formula & symmetry & theory & result \\
\hline
ScTlGeBr6 & P312 & PBEsol & volume of the unit cell 298.2 Å³; number of formula units Z 1; volume per atom 33.14 Å³ \\
Sn$_2$Si$_3$C$_4$Ge & I-4m2 & TM & volume of the unit cell 282.3 Å³; number of atoms in the cell 20; volume per atom 14.11 Å³ \\
Pb4SnSe2Te3 & R-3m & CHGNet 0.3.0 (machine-learned potential) & volume of the unit cell (hexagonal axes) 980.5 Å³; number of formula units Z 3 \\
K$_2$Au$_2$SeS & Pmc2$_1$ & r2SCAN & volume of the unit cell 385.6 Å³; number of formula units Z 2 \\
TlTaN$_2$ & R-3m & HSE06+D3 & volume of the unit cell (hexagonal axes, Z = 3) 167.2 Å³ \\
KCaTi2O6 & P4/mmm & r2SCAN & volume of the unit cell 117.9 Å³; number of formula units Z 1 \\
RhPd$_6$Zn$_5$ & Cmmm & r2SCAN & volume of the unit cell (Z = 2) 338.2 Å³; volume per atom 14.09 Å³ \\
UV$_2$ & Fd-3m & PBEsol & volume of the unit cell 372.9 Å³; number of atoms in the cell 24 \\
TlVSiO$_5$ & P3$_1$21 & r2SCAN+rVV10 & volume of the unit cell (Z = 3) 390.2 Å³ \\
MgCo$_2$B$_2$ & I4/mmm & PBEsol & volume of the unit cell (Z = 2) 95.55 Å³ \\
NiPd$_5$GeSi$_2$ & Amm2 & MACE-MPA-0 (machine-learned potential) & volume of the unit cell 257.4 Å³; number of formula units Z 2; volume per atom 14.30 Å³ \\
HfGeSi$_2$O$_8$ & Pm & r2SCAN+D3(BJ)-ATM & volume of the unit cell (12 atoms) 111.1 Å³ \\